Simulation summary

Q: What does DFT-PBEsol give for rhombohedral ordered Ge$_{0.6}$Si$_{0.4}$ (R$\bar{3}$m) (+3% (0001) biaxial strain)?
A: The lowest optical phonon at the zone centre (negative if imaginary) is 50.95 cm⁻¹.

Task: estimate the DFT-HSE06 result for monoclinic Tl$_2$Al$_3$P$_3$S$_3$ (Pm).
Answer: lowest optical phonon at the zone centre (negative if imaginary) 31.47 cm⁻¹

Q: What does PET-OMAD-S (machine-learned potential) give for cubic RhSi$_2$ (Fm$\bar{3}$m)?
A: The lowest optical phonon at the zone centre (negative if imaginary) is 292.3 cm⁻¹.

Q: What does DFT-r2SCAN give for cubic TaAlBa$_2$O$_6$ (Fm$\bar{3}$m) (under an applied pressure of 15 GPa)?
A: The lowest optical phonon at the zone centre (negative if imaginary) is 157.6 cm⁻¹, the mean lattice thermal conductivity at 300 K is 17.39 W/(m K) and the mean lattice thermal conductivity at 300 K with a single isotope of each element is 17.50 W/(m K).

Task: estimate the DFT-HSE06 result for trigonal Al$_3$In$_3$Sb$_2$As$_4$ (P3m1) (-1% (11$\bar{2}$0) biaxial strain).
Answer: lowest optical phonon at the zone centre (negative if imaginary) 30.98 cm⁻¹

Task: estimate the DFT-PBEsol result for SnSiO4 (C2221).
Answer: lowest optical phonon at the zone centre (negative if imaginary) 59.38 cm⁻¹, mean electronic relative permittivity 2.820 and long-wavelength refractive index (mean over directions) 1.679

Q: What does PET-OMat-S (machine-learned potential) give for Mn3Co4Ge (I4/mmm)?
A: The lowest optical phonon at the zone centre (negative if imaginary) is 164.5 cm⁻¹.

Task: estimate the DFT-PBEsol result for L21 AlRu$_2$Nb (+1% strain applied along the [111] axis).
Answer: lowest optical phonon at the zone centre (negative if imaginary) 196.8 cm⁻¹

Task: estimate the DFT-r2SCAN result for tetragonal NiMoTa$_2$ (P4/mmm).
Answer: lowest optical phonon at the zone centre (negative if imaginary) 93.79 cm⁻¹

Q: What does BEEF-vdW give for K2NiF4-type Ca$_2$SiO$_4$ (I4/mmm)?
A: The lowest optical phonon at the zone centre (negative if imaginary) is 185.2 cm⁻¹.

Q: What does DFT-PBEsol give for tetragonal AgRhMg$_6$ (I4/mmm)?
A: The lowest optical phonon at the zone centre (negative if imaginary) is 78.49 cm⁻¹.

Task: estimate the PET-OMat-S (machine-learned potential) result for tetragonal Ga$_2$CuRh (I$\bar{4}$m2) (using the CoCuGa$_2$ cell parameters).
Answer: lowest optical phonon at the zone centre (negative if imaginary) 103.2 cm⁻¹

Task: estimate the DFT-HSE06 result for tetragonal AgRuTi$_4$ (P4/mmm).
Answer: lowest optical phonon at the zone centre (negative if imaginary) 89.94 cm⁻¹

Q: What does DFT-r2SCAN give for tetragonal Pb$_2$ZnBeAs$_4$ (I$\bar{4}$2m) (remark: metallic, and in good metals electrons carry most of the heat; the lattice part leaves out scattering by electrons, so may be too high)?
A: The lowest optical phonon at the zone centre (negative if imaginary) is 57.51 cm⁻¹, the mean lattice thermal conductivity at 300 K is 13.13 W/(m K), the lattice thermal conductivity across the c axis at 300 K is 14.17 W/(m K), the lattice thermal conductivity along the c axis at 300 K is 11.04 W/(m K) and the mean lattice thermal conductivity at 300 K with a single isotope of each element is 13.29 W/(m K).

Q: What does DFT-r2SCAN give for tetragonal Li$_5$PTe (P4/mmm)?
A: The lowest optical phonon at the zone centre (negative if imaginary) is 58.67 cm⁻¹, the mean electronic relative permittivity is 5.990, the long-wavelength refractive index (mean over directions) is 2.447 and the birefringence (extraordinary less ordinary index) is 0.033.

Task: estimate the MACE-MPA-0 (machine-learned potential) result for cubic CoCu$_7$ (Fm$\bar{3}$m) (remark: not the ground state).
Answer: lowest optical phonon at the zone centre (negative if imaginary) 109.1 cm⁻¹

Task: estimate the DFT-r2SCAN result for monoclinic MgSeF (C2/m).
Answer: lowest optical phonon at the zone centre (negative if imaginary) 80.75 cm⁻¹

Task: estimate the DFT-PBEsol result for tetragonal AlPbMn$_2$ (P4/mmm).
Answer: lowest optical phonon at the zone centre (negative if imaginary) 60.55 cm⁻¹

Q: What does HISS give for rock-salt CdO (+2.4% biaxial strain parallel to (001), zero out-of-plane strain)?
A: The lowest optical phonon at the zone centre (negative if imaginary) is 191.3 cm⁻¹.

Q: What does PET-OMat-S (machine-learned potential) give for monoclinic In$_2$BNSb$_2$ (Cm)?
A: The lowest optical phonon at the zone centre (negative if imaginary) is 52.81 cm⁻¹.

Task: estimate the DFT-PBEsol result for cubic SnRhMnTi (F$\bar{4}$3m) (using the TiMnCoSn cell parameters).
Answer: lowest optical phonon at the zone centre (negative if imaginary) 242.7 cm⁻¹

Task: estimate the DFT-PBEsol result for trigonal Au$_2$LaSrP$_2$ (P$\bar{3}$m1) ([11$\bar{2}$0] axis strained by -3.6%, remaining dimensions unchanged).
Answer: lowest optical phonon at the zone centre (negative if imaginary) 55.22 cm⁻¹

Q: What does DFT-PBEsol give for orthorhombic HfKF$_5$ (Immm)?
A: The lowest optical phonon at the zone centre (negative if imaginary) is 37.77 cm⁻¹, the mean electronic relative permittivity is 1.909 and the long-wavelength refractive index (mean over directions) is 1.381.

Q: What does DFT-r2SCAN give for monoclinic PtV (P2$_1$/m) (using the VNi cell parameters)?
A: The lowest optical phonon at the zone centre (negative if imaginary) is 121.0 cm⁻¹.